Simulation summary

compound  space group  method  result
Fe3GaRh12  P4/mmm, no. 123  DFT (r2SCAN)  plasma frequency ωp 4.18 eV; √⟨v_F²⟩ 3.40 ×10⁵ m/s; bulk resistivity × electron mean free path 10.8 ×10⁻¹⁶ Ω m²; minimum plasma frequency 3.57 eV; largest principal plasma frequency 4.45 eV; figure of merit ρλ along the optimal transport axis 9.77 ×10⁻¹⁶ Ω m²
O4RhTa  Cmmm, no. 65  DFT (r2SCAN)  plasma frequency ωp 0.44 eV; √⟨v_F²⟩ 1.61 ×10⁵ m/s; bulk resistivity × electron mean free path 474 ×10⁻¹⁶ Ω m²; minimum plasma frequency 0.32 eV; largest principal plasma frequency 0.60 eV; figure of merit ρλ along the optimal transport axis 306 ×10⁻¹⁶ Ω m²
MnSc3Si3  C2/m, no. 12  DFT (r2SCAN)  plasma frequency ωp 1.54 eV; √⟨v_F²⟩ 1.65 ×10⁵ m/s; bulk resistivity × electron mean free path 38.2 ×10⁻¹⁶ Ω m²; minimum plasma frequency 1.24 eV; largest principal plasma frequency 1.74 eV; figure of merit ρλ along the optimal transport axis 30.7 ×10⁻¹⁶ Ω m²
Ge3Rh2RuSc3  Amm2, no. 38  DFT (r2SCAN)  plasma frequency ωp 4.39 eV; √⟨v_F²⟩ 5.77 ×10⁵ m/s; bulk resistivity × electron mean free path 15.3 ×10⁻¹⁶ Ω m²; minimum plasma frequency 1.50 eV; largest principal plasma frequency 7.27 eV; figure of merit ρλ along the optimal transport axis 5.78 ×10⁻¹⁶ Ω m²
AgAl3Si2Y3  P-62m, no. 189  DFT (r2SCAN)  plasma frequency ωp 3.36 eV; √⟨v_F²⟩ 4.63 ×10⁵ m/s; bulk resistivity × electron mean free path 21.2 ×10⁻¹⁶ Ω m²; minimum plasma frequency 2.54 eV; largest principal plasma frequency 3.70 eV; figure of merit ρλ along the optimal transport axis 17.9 ×10⁻¹⁶ Ω m²
Zr6IrSn  Pm-3  DFT (r2SCAN)  plasma frequency ωp 3.12 eV; √⟨v_F²⟩ 2.51 ×10⁵ m/s; bulk resistivity × electron mean free path 14.1 ×10⁻¹⁶ Ω m²; current spin polarization 2 %
AlMnV6  Pm-3, no. 200  DFT (r2SCAN)  plasma frequency ωp 2.32 eV; √⟨v_F²⟩ 2.44 ×10⁵ m/s; bulk resistivity × electron mean free path 24.4 ×10⁻¹⁶ Ω m²; current spin polarization -59 %
AgCaMgZn2  Imm2, no. 44  DFT (r2SCAN)  plasma frequency ωp 6.68 eV; √⟨v_F²⟩ 8.46 ×10⁵ m/s; bulk resistivity × electron mean free path 9.96 ×10⁻¹⁶ Ω m²; minimum plasma frequency 6.58 eV; largest principal plasma frequency 6.87 eV; figure of merit ρλ along the optimal transport axis 9.20 ×10⁻¹⁶ Ω m²
BaGePd2  R-3m, no. 166  DFT (r2SCAN)  plasma frequency ωp 5.73 eV; √⟨v_F²⟩ 7.47 ×10⁵ m/s; bulk resistivity × electron mean free path 12.2 ×10⁻¹⁶ Ω m²; minimum plasma frequency 1.57 eV; largest principal plasma frequency 6.93 eV; figure of merit ρλ along the optimal transport axis 8.41 ×10⁻¹⁶ Ω m²
C15 Co2Hf  Fd-3m, no. 227  DFT (r2SCAN)  plasma frequency ωp 3.25 eV; √⟨v_F²⟩ 3.61 ×10⁵ m/s; bulk resistivity × electron mean free path 18.1 ×10⁻¹⁶ Ω m²; current spin polarization 54 %
AgIn3Pd4Sr2  P-4m2, no. 115  DFT (r2SCAN)  plasma frequency ωp 4.76 eV; √⟨v_F²⟩ 6.55 ×10⁵ m/s; bulk resistivity × electron mean free path 14.8 ×10⁻¹⁶ Ω m²; minimum plasma frequency 3.75 eV; largest principal plasma frequency 5.20 eV; figure of merit ρλ along the optimal transport axis 12.5 ×10⁻¹⁶ Ω m²
AuGa4La2Rh3  P-4m2, no. 115  DFT (r2SCAN)  plasma frequency ωp 4.20 eV; √⟨v_F²⟩ 4.06 ×10⁵ m/s; bulk resistivity × electron mean free path 12.1 ×10⁻¹⁶ Ω m²; minimum plasma frequency 2.83 eV; largest principal plasma frequency 4.74 eV; figure of merit ρλ along the optimal transport axis 9.25 ×10⁻¹⁶ Ω m²
AsSb2Se  Cm, no. 8  r2SCAN+rVV10  plasma frequency ωp 5.21 eV; √⟨v_F²⟩ 9.41 ×10⁵ m/s; bulk resistivity × electron mean free path 18.4 ×10⁻¹⁶ Ω m²; minimum plasma frequency 4.47 eV; largest principal plasma frequency 5.88 eV; figure of merit ρλ along the optimal transport axis 15.3 ×10⁻¹⁶ Ω m²
AlV7  Cmmm, no. 65  DFT (r2SCAN)  plasma frequency ωp 3.05 eV; √⟨v_F²⟩ 2.03 ×10⁵ m/s; bulk resistivity × electron mean free path 12.6 ×10⁻¹⁶ Ω m²; minimum plasma frequency 2.57 eV; largest principal plasma frequency 3.68 eV; figure of merit ρλ along the optimal transport axis 9.36 ×10⁻¹⁶ Ω m²
Al11CuLa  C2/m, no. 12  DFT (r2SCAN)  plasma frequency ωp 6.39 eV; √⟨v_F²⟩ 7.89 ×10⁵ m/s; bulk resistivity × electron mean free path 10.2 ×10⁻¹⁶ Ω m²; minimum plasma frequency 5.63 eV; largest principal plasma frequency 7.07 eV; figure of merit ρλ along the optimal transport axis 8.48 ×10⁻¹⁶ Ω m²
Cu6GaPd12  R-3, no. 148  DFT (r2SCAN)  plasma frequency ωp 3.44 eV; √⟨v_F²⟩ 3.08 ×10⁵ m/s; bulk resistivity × electron mean free path 17.5 ×10⁻¹⁶ Ω m²; minimum plasma frequency 3.00 eV; largest principal plasma frequency 4.18 eV; figure of merit ρλ along the optimal transport axis 12.5 ×10⁻¹⁶ Ω m²
AgNi3Sn4Y2  P-4m2, no. 115  DFT (r2SCAN)  plasma frequency ωp 4.77 eV; √⟨v_F²⟩ 6.58 ×10⁵ m/s; bulk resistivity × electron mean free path 14.5 ×10⁻¹⁶ Ω m²; minimum plasma frequency 4.33 eV; largest principal plasma frequency 4.98 eV; figure of merit ρλ along the optimal transport axis 13.0 ×10⁻¹⁶ Ω m²